First-principles data

Compound & Space group & Method & Poisson's ratio (Hill average) & Longitudinal speed of sound in a polycrystal [km/s] & Transverse speed of sound in a polycrystal [km/s] & Elastic Debye temperature [K] \\
\hline
MoP2 & Pa-3 & r²SCAN & 0.463 & 5.232 & 1.379 & 178.2 \\
cubic barium tantalum tin oxide Ba$_2$TaSnO$_6$ & Fm$\bar{3}$m, no. 225 & GGA-PBEsol & 0.300 & 5.499 & 2.941 & 398.3 \\
cubic barium iridium oxide Ba$_2$IrO$_6$ & Fm$\bar{3}$m, no. 225 & GGA-PBEsol & 0.334 & 3.715 & 1.854 & 253.1 \\